Calculated properties

Q: What does r²SCAN+U give for triclinic NiV₂O₄(SeO₃)₂ (P1̄)?
A: The B/G is 1.38, the longitudinal speed of sound is 5.56 km/s, the transverse wave speed cT is 3.38 km/s, the average acoustic velocity is 3.73 km/s, the Debye temperature is 486 K and the amorphous limit of the lattice thermal conductivity is 1.3 W m-1 K-1.

Task: estimate the r2SCAN result for monoclinic Ca₂Ir₂GaAl₃ (Cm) (remark: metallic, and in good metals electrons carry most of the heat).
Answer: B/G 1.53, longitudinal speed of sound 4.29 km/s, transverse wave speed cT 2.53 km/s, average acoustic velocity 2.81 km/s, Debye temperature 308 K and amorphous limit of the lattice thermal conductivity 0.71 W m-1 K-1

Q: What does r²SCAN+U give for monoclinic TlCrP₂O₇ (P2₁/c)?
A: The B/G is 1.45, the longitudinal speed of sound is 5.22 km/s, the transverse wave speed cT is 3.13 km/s, the average acoustic velocity is 3.46 km/s, the Debye temperature is 434 K and the amorphous limit of the lattice thermal conductivity is 1.1 W m-1 K-1.

Q: What does r2SCAN give for trigonal Ta₁₀Ge₇ (P3̄1m) (remark: metallic, and in good metals electrons carry most of the heat)?
A: The B/G is 2.07, the longitudinal speed of sound is 4.95 km/s, the transverse wave speed cT is 2.68 km/s, the average acoustic velocity is 2.99 km/s, the Debye temperature is 350 K and the amorphous limit of the lattice thermal conductivity is 0.89 W m-1 K-1.

Task: estimate the r²SCAN+rVV10 result for monoclinic Y₄BiTeSe₂ (P2/m) (remark: metallic, and in good metals electrons carry most of the heat).
Answer: B/G 1.79, longitudinal speed of sound 4.42 km/s, transverse wave speed cT 2.50 km/s, average acoustic velocity 2.78 km/s, Debye temperature 277 K and amorphous limit of the lattice thermal conductivity 0.59 W m-1 K-1

Task: estimate the r2SCAN result for monoclinic Hf₂Pd₂Zn₃ (C2/m) (remark: metallic, and in good metals electrons carry most of the heat).
Answer: B/G 2.43, longitudinal speed of sound 4.47 km/s, transverse wave speed cT 2.31 km/s, average acoustic velocity 2.58 km/s, Debye temperature 302 K and amorphous limit of the lattice thermal conductivity 0.78 W m-1 K-1

Q: What does r2SCAN give for hexagonal NdPtSn (P6̄2m) (remark: metallic, and in good metals electrons carry most of the heat)?
A: The B/G is 2.06, the longitudinal speed of sound is 4.05 km/s, the transverse wave speed cT is 2.20 km/s, the average acoustic velocity is 2.45 km/s, the Debye temperature is 257 K and the amorphous limit of the lattice thermal conductivity is 0.58 W m-1 K-1.

Task: estimate the r2SCAN result for monoclinic Sr₂SnF₈ (C2/m).
Answer: B/G 2.99, longitudinal speed of sound 4.52 km/s, transverse wave speed cT 2.17 km/s, average acoustic velocity 2.44 km/s, Debye temperature 290 K and amorphous limit of the lattice thermal conductivity 0.78 W m-1 K-1

Task: estimate the r2SCAN result for orthorhombic SrCuZn₂Al (Imm2) (remark: metallic, and in good metals electrons carry most of the heat).
Answer: B/G 2.15, longitudinal speed of sound 4.37 km/s, transverse wave speed cT 2.34 km/s, average acoustic velocity 2.62 km/s, Debye temperature 289 K and amorphous limit of the lattice thermal conductivity 0.69 W m-1 K-1

Q: What does r²SCAN+U give for cubic ZnMo₂O₄ (Fd3̄m)?
A: The B/G is 4.04, the longitudinal speed of sound is 5.96 km/s, the transverse wave speed cT is 2.57 km/s, the average acoustic velocity is 2.91 km/s, the Debye temperature is 378 K and the amorphous limit of the lattice thermal conductivity is 1.2 W m-1 K-1.

Q: What does r2SCAN give for rhombohedral ScZr₂NbZn₈ (R3m) (remark: metallic, and in good metals electrons carry most of the heat)?
A: The B/G is 1.66, the longitudinal speed of sound is 5.35 km/s, the transverse wave speed cT is 3.09 km/s, the average acoustic velocity is 3.43 km/s, the Debye temperature is 405 K and the amorphous limit of the lattice thermal conductivity is 1.0 W m-1 K-1.

Q: What does r2SCAN give for TaAu4Zn5 (P4/mmm) (remark: metallic, and in good metals electrons carry most of the heat)?
A: The B/G is 3.94, the longitudinal speed of sound is 3.75 km/s, the transverse wave speed cT is 1.63 km/s, the average acoustic velocity is 1.84 km/s, the Debye temperature is 219 K and the amorphous limit of the lattice thermal conductivity is 0.62 W m-1 K-1.

Q: What does r2SCAN give for monoclinic Y₃Ag₄Al₂ (C2/m) (remark: metallic, and in good metals electrons carry most of the heat)?
A: The B/G is 2.27, the longitudinal speed of sound is 4.39 km/s, the transverse wave speed cT is 2.32 km/s, the average acoustic velocity is 2.59 km/s, the Debye temperature is 276 K and the amorphous limit of the lattice thermal conductivity is 0.64 W m-1 K-1.

Q: What does r2SCAN give for MnCoIrGa (F-43m) (remark: metallic, and in good metals electrons carry most of the heat)?
A: The B/G is 2.19, the longitudinal speed of sound is 5.04 km/s, the transverse wave speed cT is 2.68 km/s, the average acoustic velocity is 3.00 km/s, the Debye temperature is 378 K and the amorphous limit of the lattice thermal conductivity is 1.0 W m-1 K-1.

Task: estimate the r2SCAN result for La2Zn5Si3 (P4mm) (remark: metallic, and in good metals electrons carry most of the heat).
Answer: B/G 1.59, longitudinal speed of sound 5.10 km/s, transverse wave speed cT 2.99 km/s, average acoustic velocity 3.31 km/s, Debye temperature 372 K and amorphous limit of the lattice thermal conductivity 0.88 W m-1 K-1

Q: What does r²SCAN+U give for triclinic Ni₂SbO₃ (P1̄)?
A: The B/G is 2.11, the longitudinal speed of sound is 5.12 km/s, the transverse wave speed cT is 2.76 km/s, the average acoustic velocity is 3.08 km/s, the Debye temperature is 383 K and the amorphous limit of the lattice thermal conductivity is 1.0 W m-1 K-1.